Computed values

Ta3W2Mo4 [I4/mmm] by r2SCAN+rVV10 → magnetic moment 0.00 μB/formula unit
trigonal AuF4Na3 [#164] by HSE → net magnetic moment 0.00 μB per formula unit
monoclinic Ca2MnO6Te [#14] by r2SCAN+U → net magnetic moment 0.00 μB per formula unit
orthorhombic AlPSZn [#25] by r2SCAN+rVV10 → total spin moment 0.00 μB per formula unit
monoclinic Bi2LiO5 [#15] by r²SCAN → net magnetic moment 0.00 μB per formula unit
monoclinic Cr3CsRb2Se6 [#8] by PBEsol+U+SOC (remark: another spin order may be lower) → total spin moment 9.00 μB/formula unit
trigonal Mo2ReS8Zr [#156] by LDA → magnetic moment 0.19 μB/formula unit
tetragonal CuO3Si [#83] by r2SCAN+U+rVV10 → magnetic moment 0.00 μB per formula unit
theta-CuGa2 [P4/mmm] by r²SCAN → net magnetic moment 0.00 μB per formula unit
trigonal C9GdHf16N36Ta [#156] by r2SCANh (remark: the magnetic order is undecided) → magnetic moment 7.00 μB per formula unit
tephroite (Mn2O4Si) by r2SCANh → total magnetic moment per formula unit 0.00 μ_B
hexagonal LiMgRh [#187] by optB88-vdW → net moment per formula unit 0.00 μB
trigonal ReTe2 [#164] by GGA-PBEsol (remark: another spin order may be lower) → total spin moment per formula unit 1.02 μB
monoclinic CrMg2O12V6 [#9] by HSE → total spin moment 0.00 μB per formula unit
triclinic AgBr3Cl3CsRu [#1] by TASK (remark: another spin order may be lower) → total spin moment per formula unit 1.99 μB
monoclinic Cr2NbSSe5 [#8] by r2SCAN+rVV10 (remark: another spin order may be lower) → total spin moment 5.24 μB/formula unit
monoclinic MgO5Ti2 [#15] by r2SCAN+U → total spin moment 0.00 μB per formula unit
orthorhombic B8CrMn [#18] by GGA-PBE → net magnetic moment 0.00 μB per formula unit
Cu8Al15SiO32 [C2/m] by r2SCAN+U (remark: the magnetic order is undecided) → net magnetic moment 7.00 μB/formula unit
LaSI [P21/c] by r²SCAN → net magnetic moment 0.00 μB per formula unit
rhombohedral Hf2IrMn3 [#166] by r²SCAN (remark: the magnetic order is undecided) → total magnetic moment 0.00 μB per formula unit
tetragonal AlFeO4 [#109] by OFR2 → total spin moment 0.00 μB per formula unit
CuCrSbO6 [P42nm] by r2SCAN+U → net moment 0.00 μB/formula unit
cubic IrSiTa [#216] by r2SCAN+rVV10 → total magnetic moment 0.00 μB per formula unit
tetragonal MgTe4Zn3 [#121] by r2SCAN+rVV10 → net moment 0.00 μB/formula unit
orthorhombic As4Eu2IrRu3 [#21] by r²SCAN → magnetic moment 14.09 μB per formula unit
orthorhombic Ba3P4Sc2 [#52] by r²SCAN → net magnetic moment 0.00 μB/formula unit
tetragonal CsIr2Si2 [#139] by r2SCAN+rVV10 → total magnetic moment 0.00 μB/formula unit
monoclinic AgCuS5Sr2U [#8] by optPBE-vdW (remark: another spin order may be lower) → total magnetic moment 2.0 μB per formula unit
tetragonal F2Fe [#136] by LDA (remark: not the ground state) → magnetic moment 4.00 μB per formula unit
hexagonal AgAlO4Si [#173] by HSE → net magnetic moment 0.00 μB per formula unit
tetragonal BeMoTi2 [#123] by r²SCAN → net magnetic moment 0.00 μB/formula unit